HSE06 hybrid DFT gives YGaB2O6 (R-3) a conventional cell volume (hexagonal axes, 30 atoms) of 303.9 Å³.
optB88-vdW predicts that BaPbTe2 (R-3m) has a volume of the conventional unit cell (hexagonal axes, 12 atoms) of 474.3 Å³.
PET-MAD-S 1.6+D3(BJ) (machine-learned potential) gives Bi3SbS2TeSe3 (Cm) a cell volume V of 566.4 Å³, a number of formula units Z of 2 and a volume per atom of 28.32 Å³.
DFT-LDA gives MgTaRuIr (F-43m) a cell volume of 233.8 Å³ and a number of formula units Z of 4.
r2SCAN meta-GGA gives LaWRu4Ge3 (P4/mmm) a volume of the conventional unit cell (Z = 1) of 150.9 Å³ and a volume per atom of 16.77 Å³.
PET-OMat-S (machine-learned potential) gives RuCuAl (F-43m) a unit cell volume (Z = 4) of 182.3 Å³.
r2SCAN meta-GGA predicts that BaMgPF (P4/nmm) has a volume of the conventional unit cell of 176.9 Å³ and a number of formula units Z of 2.
r2SCAN meta-GGA predicts that Ba2Pt4CuIn3 (P-4m2) has a volume of the conventional unit cell (Z = 1) of 234.5 Å³.
r2SCAN meta-GGA gives Tl2Ba2Ca3Cu4O12 (I4/mmm) a unit cell volume of 629.3 Å³ and a number of atoms in the cell of 46.
GAM gives Sr2AuSb (Amm2) (remark: doubtful: it relaxed to a cell whose proportions differ from the given one's by over 8%) a unit cell volume (8 atoms) of 280.3 Å³ and a volume per atom of 35.04 Å³.
GGA-PBEsol gives Ir3Co4 (Imm2) (remark: not the ground state) a volume of the conventional unit cell of 168.5 Å³ and a number of atoms in the cell of 14.
GFN1-xTB (tight binding) predicts that SbAl7P2As6 (Pm) has a unit cell volume (16 atoms) of 340.8 Å³.